First-principles data

With r2SCAN, we obtain for NiRu2Ga3 in Cmmm a states at the Fermi level of 0.22 per eV per atom.